rhombohedral Hg₃BeS₂Te₂ [R3m, rhombohedral] by MACE-MPA-0 (machine-learned potential) => conventional cell volume (hexagonal axes, 24 atoms) 676.7 Å³
monoclinic B₃Al₅N₈ [Cm, monoclinic] by PET-OMat-S (machine-learned potential) => conventional cell volume 282.1 Å³, number of formula units Z 2
orthorhombic WNb [Cmme, orthorhombic] by DFT (r2SCAN) => conventional cell volume 134.7 Å³, number of atoms in the cell 8
tetragonal Zn₄Cu₄Sr [I4/m, tetragonal] by DFT (r2SCAN) => cell volume V 301.5 Å³, number of formula units Z 2
rutile-type zirconium dioxide by rigid-ion Morse (force field) => cell volume V (6 atoms) 76.77 Å³, volume per atom 12.79 Å³
hexagonal GaInBa [P6₃mc, hexagonal] by DFT (r2SCAN) => volume of the unit cell (6 atoms) 182.6 Å³, volume per atom 30.43 Å³
trigonal NbTiZr₂N₄ [P3m1, trigonal] by hybrid DFT (HSE06) => unit-cell volume (Z = 1) 86.97 Å³
tetragonal SnCu₃O₄ [I4̄2m, tetragonal] by r²SCAN+U => conventional cell volume 204.6 Å³, number of atoms in the cell 16
Tl2Ni(PO4)(OH) [P21] by DFT (r2SCAN) => unit cell volume (20 atoms) 309.0 Å³
tetragonal ZnTi₄Ge₇ [I4̄m2, tetragonal] by DFT (LDA) => unit cell volume (24 atoms) 362.2 Å³, volume per atom 15.09 Å³
rhombohedral ordered Cd₀.₈Hg₀.₂S [R3̄m, rhombohedral] by DFT (r2SCAN) => unit cell volume (hexagonal axes) 616.0 Å³, number of atoms in the cell 30
Cd3SiO5 [P4/nmm] by hybrid DFT (HSE06) => volume of the unit cell 233.3 Å³, number of atoms in the cell 18
tetragonal CuPN₂ [I4̄2d, tetragonal] by r²SCANh => cell volume V 152.5 Å³, number of formula units Z 4
RuSi15C16 [P3m1] by r²SCANh => conventional cell volume 334.4 Å³, number of atoms in the cell 32
monoclinic ZnHgCd₂Se₄ [Pm, monoclinic] by DFT (PBEsol) => cell volume 214.9 Å³, number of formula units Z 1
monoclinic Al₄GaInSb₆ [Cm, monoclinic] by DFT (r2SCAN) => conventional cell volume 727.6 Å³, number of atoms in the cell 24
rock-salt VN [Fm-3m] by GFN1-xTB (tight binding) => cell volume V (Z = 4) 66.62 Å³, volume per atom 8.328 Å³
monoclinic TiHf₄SSe₉ [Cm, monoclinic] by rev-vdW-DF2 => conventional cell volume 718.3 Å³, number of formula units Z 2
tetragonal Al₂PBi [I4̄2d, tetragonal] by rSCAN => unit cell volume 408.1 Å³, number of atoms in the cell 16, volume per atom 25.51 Å³
monoclinic Hf₅ScN₆ [C2/m, monoclinic] by DFT (r2SCAN) => unit cell volume 276.7 Å³, number of atoms in the cell 24
Nb4Ge3 [I4/mcm] by DFT (r2SCAN) => unit cell volume 510.2 Å³, number of formula units Z 4
cubic Ni (nickel) [Fm3̄m, cubic] by DFT (PBE) => unit cell volume (4 atoms) 43.51 Å³
monoclinic AgPO₃ (silver metaphosphate) [P2₁/c, monoclinic] by r²SCAN+rVV10 => conventional cell volume 257.6 Å³, number of atoms in the cell 20
sphalerite (zinc sulphide) by DFT (LDA) => unit cell volume 149.4 Å³, number of atoms in the cell 8, volume per atom 18.68 Å³
TaNbO5 [Pmm2] by DFT (PBE) => conventional cell volume 199.1 Å³, number of formula units Z 2
cubic Rh (rhodium metal) [Fm3̄m, cubic] by MEAM (force field) => unit cell volume 54.87 Å³, number of atoms in the cell 4
cubic Be₃MgPo₄ [P4̄3m, cubic] by BEEF-vdW => unit-cell volume (8 atoms) 231.2 Å³
Os4Pt4In2P [P4/mmm] by DFT (r2SCAN) => unit cell volume (Z = 1) 171.2 Å³, volume per atom 15.56 Å³
Bi7Pt10O24 [P1] by DFT (r2SCAN) => unit cell volume (41 atoms) 538.3 Å³
hexagonal PdTi₂N [P6₃/mmc, hexagonal] by PET-MAD-S 1.6 (machine-learned potential) => unit cell volume (Z = 2) 101.1 Å³, volume per atom 12.64 Å³
orthorhombic NbTaN₂ [Pmma, orthorhombic] by TM => volume of the unit cell 84.81 Å³, number of formula units Z 2, volume per atom 10.60 Å³
orthorhombic Rh₂CoSe₂S₂ [Imma, orthorhombic] by DFT (PBEsol) => volume of the conventional unit cell (28 atoms) 465.4 Å³